Calculated properties

When CaCu2In3 (space group Cmcm, no. 63) is calculated with r²SCAN, the worst-axis ρ0λ is 44.4 ×10⁻¹⁶ Ω m².
When La3Pd4Sb4 (space group Immm, no. 71) is calculated with r²SCAN, the worst-axis ρ0λ is 82.4 ×10⁻¹⁶ Ω m².
We ran r2SCAN+rVV10 on SrAlAs (space group Pnma, no. 62) and found that its worst-axis ρ0λ is 327 ×10⁻¹⁶ Ω m².
We ran r²SCAN on Zr5Al3P (space group P63/mcm, no. 193) and found that its worst-axis ρ0λ is 34.6 ×10⁻¹⁶ Ω m².
We ran r²SCAN on Ca2Rh3IrSi4 (space group P-4m2, no. 115) and found that its worst-axis ρ0λ is 43.0 ×10⁻¹⁶ Ω m².
We ran r²SCAN on Fe2CoGaC (space group C2/m, no. 12) and found that its worst-axis ρ0λ is 28.1 ×10⁻¹⁶ Ω m².
When BaSrIn4 (space group P-6m2, no. 187) is calculated with r²SCAN, the worst-axis ρ0λ is 435 ×10⁻¹⁶ Ω m².
We ran r²SCAN on Y2InSn3 (space group Cmmm) and found that its worst-axis ρ0λ is 19.2 ×10⁻¹⁶ Ω m².
When Sc4Sb2N (space group I4/mmm, no. 139) is calculated with r²SCAN, the worst-axis ρ0λ is 24.7 ×10⁻¹⁶ Ω m² and the spin polarization P of the electric current is 3 %.
We ran r²SCAN on Pd4Cu3Ga2 (space group P-3m1, no. 164) and found that its worst-axis ρ0λ is 31.4 ×10⁻¹⁶ Ω m².
When LaRhGa (space group P4/nmm) is calculated with r²SCAN, the worst-axis ρ0λ is 17.3 ×10⁻¹⁶ Ω m².
We ran r²SCAN on WCo6Al5 (space group Cmmm) and found that its worst-axis ρ0λ is 75.9 ×10⁻¹⁶ Ω m².
When InGaSn3 (space group P21/m, no. 11) is calculated with r²SCAN, the worst-axis ρ0λ is 17.2 ×10⁻¹⁶ Ω m².
When Sc3Au2Zn (space group P4/mmm, no. 123) is calculated with r²SCAN, the worst-axis ρ0λ is 13.3 ×10⁻¹⁶ Ω m².
We ran r²SCAN on CoAl2 (space group Fddd) and found that its worst-axis ρ0λ is 17.3 ×10⁻¹⁶ Ω m².
When Sc5AlSn3 (space group P63/mcm, no. 193) is calculated with r²SCAN, the worst-axis ρ0λ is 31.4 ×10⁻¹⁶ Ω m².
We ran r2SCAN+rVV10 on Hg3ReF6 (space group C2/m) and found that its worst-axis ρ0λ is 845 ×10⁻¹⁶ Ω m² and its spin polarization P of the electric current is -44 %.
We ran r²SCAN on HfZr4Zn3 (space group P4/mmm, no. 123) and found that its worst-axis ρ0λ is 69.1 ×10⁻¹⁶ Ω m².
We ran r²SCAN on Pd5AgBi (space group P4/mmm, no. 123) and found that its worst-axis ρ0λ is 12.8 ×10⁻¹⁶ Ω m².
When SrCu4Sb2 (space group R-3m, no. 166) is calculated with r²SCAN, the worst-axis ρ0λ is 30.8 ×10⁻¹⁶ Ω m².
When Sr3CaSi8 (space group R32) is calculated with r²SCAN, the worst-axis ρ0λ is 179 ×10⁻¹⁶ Ω m².
We ran r²SCAN on Sr2Ir2O7 (space group Imma, no. 74) and found that its worst-axis ρ0λ is 86.7 ×10⁻¹⁶ Ω m² and its spin polarization P of the electric current is -10 %.
We ran r²SCAN on Cu3InSe4 (space group I-42m) and found that its worst-axis ρ0λ is 17.9 ×10⁻¹⁶ Ω m².
We ran r²SCAN on NiMnSe3 (space group R-3, no. 148) and found that its worst-axis ρ0λ is 131 ×10⁻¹⁶ Ω m² and its spin polarization P of the electric current is 83 %.
When LaSc3Al4 (space group Pmma, no. 51) is calculated with r²SCAN, the worst-axis ρ0λ is 28.4 ×10⁻¹⁶ Ω m².
When RbCr5Te8 (space group C2/m, no. 12) is calculated with r2SCAN+rVV10, the worst-axis ρ0λ is 243 ×10⁻¹⁶ Ω m² and the spin polarization P of the electric current is 99 %.
When Mg8Ni2Pd (space group C2/m) is calculated with r²SCAN, the worst-axis ρ0λ is 14.9 ×10⁻¹⁶ Ω m².
When RhIrPt6 (space group P4/mmm, no. 123) is calculated with r²SCAN, the worst-axis ρ0λ is 5.10 ×10⁻¹⁶ Ω m².
When ScMgGe (space group P-62m, no. 189) is calculated with r²SCAN, the worst-axis ρ0λ is 56.8 ×10⁻¹⁶ Ω m² and the spin polarization P of the electric current is 38 %.
We ran r²SCAN on FeAu4 (space group I4/mmm, no. 139) and found that its worst-axis ρ0λ is 13.6 ×10⁻¹⁶ Ω m² and its spin polarization P of the electric current is 48 %.
When Mg5In4Sn2 (space group Pbam, no. 55) is calculated with r²SCAN, the worst-axis ρ0λ is 16.9 ×10⁻¹⁶ Ω m².
When BaRhIn3 (space group Pnma) is calculated with r²SCAN, the worst-axis ρ0λ is 29.3 ×10⁻¹⁶ Ω m².